HfZr2O [C2/c] by r2SCAN+rVV10 → unit cell volume (Z = 4) 280.8 Å³
KYS2 [I4_1/amd, no. 141] by r²SCAN → unit cell volume 403.8 Å³, number of atoms in the cell 16
PrMg2Ni9 [R-3m] by r²SCAN → unit cell volume (hexagonal axes) 480.2 Å³, number of formula units Z 3
LaPt12B6 [Cmc2_1, no. 36] by r²SCAN → unit cell volume (76 atoms) 1069 Å³, volume per atom 14.06 Å³
BaSrTi2O6 (BST 50/50) [P4/mmm, no. 123] by r²SCAN → unit cell volume (10 atoms) 123.8 Å³
Pd2CuSb [P-6m2, no. 187] by PW91 → unit cell volume 75.45 Å³, number of formula units Z 1
LiMgBN2 [I-4m2] by r²SCAN → unit cell volume (10 atoms) 125.9 Å³, volume per atom 12.59 Å³
InGa2N2Sb [I-4m2, no. 119] by PET-OMat-S (machine-learned potential) → unit cell volume (Z = 2) 221.4 Å³
TaCu3Po4 [P-43m] by r2SCAN+rVV10 → unit cell volume (8 atoms) 219.4 Å³, volume per atom 27.42 Å³
HgMgSe2 [P3m1, no. 156] by GGA-PBE → unit cell volume (4 atoms) 118.1 Å³
SrRuSn4 [I4/mcm, no. 140] by r²SCAN → unit cell volume (Z = 4) 642.2 Å³
SnReS2Se2 [P3m1] by rev-vdW-DF2 → unit cell volume 132.9 Å³, number of atoms in the cell 6
Ir6Pt4NiPd [P-1] by r²SCAN → unit cell volume (12 atoms) 172.0 Å³
HfMoN [P4/nmm, no. 129] by r²SCAN → unit cell volume 78.84 Å³, number of atoms in the cell 6
GeSi6C [Amm2, no. 38] by PET-MAD-S 1.6 (machine-learned potential) → unit cell volume (Z = 2) 281.8 Å³, volume per atom 17.62 Å³
In3GaAlSb5 [Cm] by HSE → unit cell volume (20 atoms) 651.1 Å³
TiWAgCu [P4mm] by PET-OMat-S (machine-learned potential) → unit cell volume 62.25 Å³, number of formula units Z 1
Ta7Ag [Im-3m] by GGA-PBEsol → unit cell volume 278.8 Å³, number of formula units Z 2
NiAl [R-3m] by EAM (force field) → unit cell volume (hexagonal axes) 73.42 Å³, number of atoms in the cell 6
NbRuB [P-62m, no. 189] by r²SCAN → unit cell volume 110.1 Å³, number of atoms in the cell 9
Hf2W2C3 [R-3m, no. 166] by PET-OMat-S (machine-learned potential) → unit cell volume (hexagonal axes) 268.6 Å³, number of atoms in the cell 21
Hf2WAl3 [R-3m] by r²SCAN → unit cell volume (hexagonal axes) 313.6 Å³, number of atoms in the cell 18
LaIr3Al2 [P6/mmm, no. 191] by r²SCAN → unit cell volume 105.2 Å³, number of atoms in the cell 6
SnCSi22 [P1, no. 1] by MACE-MPA-0 (machine-learned potential) → unit cell volume (24 atoms) 481.5 Å³